Calculated properties

| Formula | Symmetry | Theory | Calculated energy gap [eV] |
|---|---|---|---|
| monoclinic CsCu₂VTe₄ | C2, No. 5 | HSE | 1.29 |